Simulation summary

formula	symmetry	theory	result
CsKTl2Se4	I422, #97	WC	volume of the conventional unit cell 495.6 Å³; number of formula units Z 2
CrTaC2	P4/mmm, #123	MACE-MPA-0 (machine-learned potential)	cell volume 40.04 Å³; number of atoms in the cell 4
Ag4CuAl5	P-6m2, #187	r²SCAN+SOC	volume of the unit cell (Z = 1) 158.0 Å³
B4N3P	Pmm2	PET-MAD-S 1.6 (machine-learned potential)	cell volume V 57.78 Å³; number of atoms in the cell 8